[r²SCAN+rVV10] potassium silver magnesium bromide K2Ag2MgBr6 (space group C2/m, no. 12): electron DOS effective mass = 0.37 m0, effective conduction band density of states (300 K) = 5.7e+18 cm^-3, energy separation to the next conduction band = 1.55 eV, hole effective mass m_p* = 1.5 m0, hole density-of-states effective mass = 2.9 m0, effective density of states in the valence band at 300 K = 1.3e+20 cm^-3
[r²SCAN+rVV10] D03 TaW3: heat of formation = -0.09 eV/atom
[r²SCAN+rVV10] monoclinic CuAl (001)/cubic ZnSe (100) (remark: this method failed a lab check: work of separation): work of separation = 1.15 J m⁻²
[DFT (r2SCAN)] lanthanum aluminum telluride La2AlTe (space group Cmcm, no. 63): theoretical density = 5.521 g cm⁻³, mean NN distance = 3.123 Å, cell length a = 4.710 Å, b = 24.81 Å, c-axis lattice parameter = 4.451 Å, average Al-site bond length (9 nearest neighbors) = 3.231 Å
[DFT (r2SCAN)] intermetallic LaHf2Ir2 (space group I4/mmm, no. 139): absorption cross section per unit volume of a small sphere in water from 400 to 700 nm = 15 μm²/μm³, absorption cross section per unit volume of a small sphere in water from 700 to 1350 nm = 6.0 μm²/μm³
[r²SCAN+rVV10] orthorhombic AlInN2 (100) [wurtzite (11-20)]/tetragonal LuVO4 (110): work of separation = 1.78 J m⁻², d_min (film–substrate) = 1.78 Å, interface dipole = 0.68 eV
[r²SCAN+rVV10 shifted to the HSE06 gap] C4H7ON (space group P-1, no. 2): index of refraction at 589 nm for light polarized 22° from the c-axis = 1.54, refractive index at 589 nm for light polarized at 38° to a = 1.64, index of refraction at 589 nm for light polarized almost perpendicular to the ac-plane = 1.74
[DFT (r2SCAN)] MgS (magnesium monosulfide) (space group P6_3mc, no. 186): ratio of bulk modulus to shear modulus = 2.83, speed of longitudinal sound waves = 6.53 km/s, transverse elastic wave velocity v_t = 3.20 km/s, average elastic wave velocity v_m = 3.60 km/s, Debye temperature = 378 K, minimum lattice thermal conductivity κ_min = 0.90 W/(m K)